First-principles data

r²SCAN+rVV10 gives AlCrO4F in Pnnm a cell volume (28 atoms) of 399.8 Å³.
DFT-r2SCAN predicts that TlYTe4 in P4/nbm has a cell volume (12 atoms) of 406.0 Å³.